Computed values

Within HSE06, γ-Ag2WO4 is found to have a cell volume (Z = 8) of 841.7 Å³.

Within PBEsol, LiTaO3 (space group P21/c) is found to have a cell volume (40 atoms) of 481.1 Å³.

Within GFN1-xTB (tight binding), GaB5N4P2 (space group Cm) is found to have a cell volume (24 atoms) of 302.2 Å³ and a volume per atom of 12.59 Å³.

Within rev-vdW-DF2, La2OIBr (space group C2/m) is found to have a cell volume (20 atoms) of 638.1 Å³ and a volume per atom of 31.90 Å³.

C (space group R-3m) was studied in vdW-DF3-opt1, where its cell volume (hexagonal axes, 12 atoms) equals 106.5 Å³.

Within rev-vdW-DF2, Ga3Al3N4Sb2 (space group P3m1) is found to have a cell volume (12 atoms) of 188.7 Å³.

Within r²SCAN, LaLuSc2O6 (space group P-3m1) is found to have a cell volume of 141.4 Å³ and a number of atoms in the cell of 10.

TiS2 (space group P-3m1) was studied in PBE+D3(BJ), where its cell volume equals 53.97 Å³ and its number of atoms in the cell equals 3.

Within PBEsol, Zr2Pd2InBi (space group I-42d) is found to have a cell volume of 517.4 Å³, a number of formula units Z of 4 and a volume per atom of 21.56 Å³.

ZrTi3N2 (space group Imma) was studied in MACE-MPA-0 (machine-learned potential), where its cell volume equals 321.0 Å³, its number of formula units Z equals 4 and its volume per atom equals 13.37 Å³.

CsYCdSe3 (space group Cmcm) was studied in r²SCAN, where its cell volume (Z = 4) equals 771.8 Å³.

HCdOCl (space group P63mc) was studied in PBE, where its cell volume equals 128.8 Å³, its number of atoms in the cell equals 8 and its volume per atom equals 16.10 Å³.

GaTiO3 (space group Cmcm) was studied in r²SCAN+U, where its cell volume equals 213.6 Å³ and its number of formula units Z equals 4.

Within HSE06, ZnGa2SnO6 (space group R3) is found to have a cell volume (hexagonal axes, 30 atoms) of 314.4 Å³ and a volume per atom of 10.48 Å³.

Within r²SCAN+rVV10, IrICl2 (space group C2/m) is found to have a cell volume (Z = 4) of 411.0 Å³.

KClF2 (space group R-3m) was studied in MS1, where its cell volume (hexagonal axes, Z = 3) equals 283.2 Å³.

Within PBEsol, Sb2AlP3 (space group I-4m2) is found to have a cell volume (Z = 2) of 297.3 Å³.

YSc2InN (space group P4/mmm) was studied in SevenNet-l3i5 (machine-learned potential), where its cell volume equals 98.98 Å³, its number of formula units Z equals 1 and its volume per atom equals 19.80 Å³.

Within r²SCAN, Cs2Sb2O5 (space group P4/nmm) is found to have a cell volume of 420.1 Å³ and a number of formula units Z of 2.

Cu2P (space group Fm-3m) was studied in PBEsol, where its cell volume equals 160.4 Å³ and its number of atoms in the cell equals 12.

Within PBEsol, WNb2Cr2N5 (space group Imm2) is found to have a cell volume of 192.3 Å³, a number of formula units Z of 2 and a volume per atom of 9.613 Å³.

Fe4Ni3Si (space group Immm) was studied in r²SCAN, where its cell volume equals 181.6 Å³, its number of formula units Z equals 2 and its volume per atom equals 11.35 Å³.

Within r²SCAN, CaCd2O3 (space group P-3m1) is found to have a cell volume (6 atoms) of 79.26 Å³.

Within MACE-MPA-0 (machine-learned potential), Mg5Y (space group P6/mmm) is found to have a cell volume (Z = 1) of 152.7 Å³ and a volume per atom of 25.44 Å³.